Simulation summary

Q: What does r2SCAN meta-GGA give for Ca2Mg3Ag2 [C2/m]?
A: The absorptive part of the interband relative permittivity at 0.5 eV is 100, the absorptive part of the interband relative permittivity at 0.75 eV is 63, the absorptive part of the interband relative permittivity at 1 eV is 32, the absorptive part of the interband relative permittivity at 1.25 eV is 18, the absorptive part of the interband relative permittivity at 1.5 eV is 13 and the absorptive part of the interband relative permittivity at 2 eV is 9.4.

Q: What does r2SCAN meta-GGA give for Sr3ScIrO6 [R-3c]?
A: The distance to the convex hull is 0.0 meV per atom, the cohesive energy per atom is 5.84 eV per atom, the theoretical density is 6.58 g/cm^3 and the E_form (SOC) is -2.789 eV per atom.